Calculated properties

compound	space group	system	method	remark	result
PdSi₂	Fm3̄m, #225	-	LDA	-	mean density of states in a window of roughly ±0.2 eV centred on EF 0.307 states/eV per atom; mean carrier speed at the Fermi energy 8.009 10⁵ m/s
Ta₂CdBr₆	C2/m, #12	-	r²SCAN+D3(BJ)	-	mean density of states in a window of roughly ±0.2 eV centred on EF 0.242 states/eV per atom
Al2Sn2Se3S	Fmm2	-4.5% uniaxial strain along [010], other dimensions held	r²SCAN	-	mean density of states in a window of roughly ±0.2 eV centred on EF 0.229 states/eV per atom; strain energy per atom 9.134 meV atom⁻¹; tension-positive uniaxial stress -2.791 GPa
Zr₂AuAg	P4mm, #99	-	HSE06	-	mean density of states in a window of roughly ±0.2 eV centred on EF 0.444 states/eV per atom; mean carrier speed at the Fermi energy 5.483 10⁵ m/s
L12 TiIr3	Pm-3m	at 2 GPa	HISS+SOC	-	mean density of states in a window of roughly ±0.2 eV centred on EF 0.423 states/eV per atom; mean carrier speed at the Fermi energy 5.704 10⁵ m/s; Hill shear modulus 224.4 GPa; Hill Young's modulus EH 557.1 GPa; second-order elastic constant C11 562.6 GPa; second-order elastic constant C12 256.4 GPa
NiGeP3	Cc	(010) surface, 21.1 Å film	HISS	-	mean density of states in a window of roughly ±0.2 eV centred on EF 0.210 states/eV per atom
Sn₂ZnN	P6₃/mmc, #194	-	r²SCAN+SOC	doubtful	mean density of states in a window of roughly ±0.2 eV centred on EF 0.366 states/eV per atom
Al₂LaZn₃	P6/mmm, #191	-	LDA	-	mean density of states in a window of roughly ±0.2 eV centred on EF 0.484 states/eV per atom